KLiTe in P4/nmm, (001) facet by HSE06, as a correction to r2SCAN+rVV10 => surface IP_HSE06 3.42 eV, E$_{vac}$ − E$_{CBM}$ (HSE06, most stable face) -0.25 eV
4H-SiC in P63mc, Al on Si's site next to F on C's site by DFT-HSE06 => charge-state transition level (0/2+) referenced to the VBM 1.47 eV, charge-state transition level (0/2+) under the CBM 1.67 eV
SrCaBi2 in P4/mmm by r2SCAN+rVV10 => interband ε$_2$ at 0.5 eV 5.4, interband ε$_2$ at 0.75 eV 1.6, interband ε$_2$ at 1 eV 1.0, interband ε$_2$ at 1.25 eV 0.94, interband ε$_2$ at 1.5 eV 2.7, interband ε$_2$ at 2 eV 4.0
InP, copper replacing indium (Cu$_{In}$) by r2SCAN+rVV10 with HSE06 band edges (remark: further charges may be stable) => charge-state transition level (−/0) referenced to the VBM 0.16 eV, charge-state transition level (−/0) under the CBM 1.26 eV, charge-state transition level (2−/−) referenced to the VBM 0.84 eV, charge-state transition level (2−/−) under the CBM 0.58 eV; vs experiment: InP (F-43m): defect level above the valence band = 0.06 eV (for Cu, acceptor)